Calculated properties

We ran DFT-r2SCAN on diopside (calcium magnesium metasilicate) [C2/c, monoclinic] and found that its energy above the ground-state hull is 0.0 meV per atom, its cohesive energy is 6.21 eV per atom and its D_calc is 3.27 g/cm³. Experimentally, it has a density of 3.31 g/cm³ (diopside).
We ran DFT-r2SCAN on monoclinic strontium cerium plutonium oxide (Sr2CePuO6) [P21/c, monoclinic] and found that its energy above the ground-state hull is 24 meV per atom, its cohesive energy is 6.17 eV per atom, its D_calc is 6.88 g/cm³ and its SOC-corrected formation energy is -3.408 eV per atom.
We ran DFT-r2SCAN on orthorhombic indium monosulfide [Pnnm, orthorhombic] and found that its energy above the ground-state hull is 0.0 meV per atom, its cohesive energy is 3.38 eV per atom and its D_calc is 4.91 g/cm³. In experiments on InS (Pnnm), the density is 5.18 g/cm³.
When Sr3GeO [Pnma] is calculated with r²SCAN+rVV10, the energy above the ground-state hull is 0.0 meV per atom, the cohesive energy is 4.19 eV per atom and the D_calc is 4.59 g/cm³.
When cubic ytterbium rhodium fluoride (YbRhF6) [Fm-3m, cubic] is calculated with DFT-r2SCAN, the energy above the ground-state hull is 67 meV per atom, the cohesive energy is 4.49 eV per atom, the D_calc is 4.69 g/cm³ and the SOC-corrected formation energy is -2.918 eV per atom.
We ran r²SCAN+rVV10 on monoclinic C12H22Si2 [P21/c, monoclinic] and found that its energy above the ground-state hull is 77 meV per atom, its cohesive energy is 4.42 eV per atom and its D_calc is 1.10 g/cm³.
When LiVSi2O6 [C2/c] is calculated with r²SCAN+U, the energy above the ground-state hull is 0.0 meV per atom and the D_calc is 3.36 g/cm³.
We ran r²SCAN+rVV10 on orthorhombic potassium gadolinium zinc sulfide (KGdZnS3) [Cmcm, orthorhombic] and found that its energy above the ground-state hull is 35 meV per atom, its cohesive energy is 4.42 eV per atom and its D_calc is 4.06 g/cm³.
We ran r²SCAN+U on monoclinic strontium titanium oxide (Sr3Ti5O12) [C2/c, monoclinic] and found that its energy above the ground-state hull is 31 meV per atom and its D_calc is 4.29 g/cm³.
When cubic copper aluminum telluride (CuAl5Te8) [F-43m, cubic] is calculated with r²SCAN+rVV10, the energy above the ground-state hull is 59 meV per atom, the cohesive energy is 3.50 eV per atom, the D_calc is 5.38 g/cm³ and the SOC-corrected formation energy is -0.424 eV per atom.
When monoclinic cesium potassium plutonium chloride (CsKPuCl6) [Cc, monoclinic] is calculated with r²SCAN+U, the energy above the ground-state hull is 13 meV per atom and the D_calc is 3.59 g/cm³.
We ran r²SCAN+rVV10 on Lu(NH3)Br3 [P-1] and found that its energy above the ground-state hull is 0.0 meV per atom, its cohesive energy is 3.89 eV per atom and its D_calc is 4.45 g/cm³.
When tetragonal barium hafnium titanium oxide (Ba4HfTi3O12) [I4mm, tetragonal] is calculated with DFT-r2SCAN, the energy above the ground-state hull is 8 meV per atom, the cohesive energy is 6.59 eV per atom, the D_calc is 6.64 g/cm³ and the SOC-corrected formation energy is -3.462 eV per atom.
We ran DFT-r2SCAN on rhombohedral sodium cerium neptunium sulfide (Na4Ce3NpS8) [R-3m, rhombohedral] and found that its energy above the ground-state hull is 0.0 meV per atom, its cohesive energy is 4.82 eV per atom, its D_calc is 4.23 g/cm³ and its SOC-corrected formation energy is -2.021 eV per atom.
When orthorhombic chromium rhodium plutonium oxide (Cr2RhPuO8) [Cmmm, orthorhombic] is calculated with r²SCAN+U, the energy above the ground-state hull is 62 meV per atom, the D_calc is 7.31 g/cm³ and the SOC-corrected formation energy is -2.199 eV per atom.
When triclinic yttrium ruthenium chloride (Y6RuCl10) [P-1, triclinic] is calculated with r²SCAN+rVV10, the energy above the ground-state hull is 23 meV per atom, the cohesive energy is 4.89 eV per atom and the D_calc is 3.56 g/cm³.
When Tl2PdBr3Cl [Amm2] is calculated with r²SCAN+rVV10, the energy above the ground-state hull is 11 meV per atom, the cohesive energy is 2.92 eV per atom, the D_calc is 5.81 g/cm³ and the SOC-corrected formation energy is -0.738 eV per atom.
When triclinic C13H11Cl2NO4 [P-1, triclinic] is calculated with r²SCAN+rVV10, the energy above the ground-state hull is 276 meV per atom, the cohesive energy is 4.96 eV per atom and the D_calc is 1.66 g/cm³.
We ran DFT-r2SCAN on hexagonal lanthanum manganese iron sulfide (La3MnFeS7) [P63, hexagonal] and found that its energy above the ground-state hull is 0.0 meV per atom, its cohesive energy is 5.25 eV per atom and its D_calc is 4.55 g/cm³.
When CsNaMg2Bi2 [P4mm] is calculated with r²SCAN+rVV10, the energy above the ground-state hull is 30 meV per atom, the cohesive energy is 2.32 eV per atom, the D_calc is 4.85 g/cm³ and the SOC-corrected formation energy is -0.531 eV per atom.
We ran r²SCAN+rVV10 on monoclinic ordered ZrTe0.5S1.5 [C2/m, monoclinic] and found that its energy above the ground-state hull is 12 meV per atom, its cohesive energy is 5.55 eV per atom, its D_calc is 4.41 g/cm³ and its SOC-corrected formation energy is -1.598 eV per atom.
We ran r²SCAN+U+rVV10 on MnGa2Br4Cl4 [C2/m] and found that its energy above the ground-state hull is 7 meV per atom and its D_calc is 3.44 g/cm³.
When monoclinic magnesium hafnium titanium nitride (Mg2HfTiN4) [P2/m, monoclinic] is calculated with DFT-r2SCAN, the energy above the ground-state hull is 30 meV per atom, the cohesive energy is 5.79 eV per atom, the D_calc is 6.54 g/cm³ and the SOC-corrected formation energy is -1.592 eV per atom.
We ran r²SCAN+rVV10 on monoclinic Tl2BrF3 [C2/m, monoclinic] and found that its energy above the ground-state hull is 7 meV per atom, its cohesive energy is 3.19 eV per atom, its D_calc is 7.02 g/cm³ and its SOC-corrected formation energy is -1.663 eV per atom.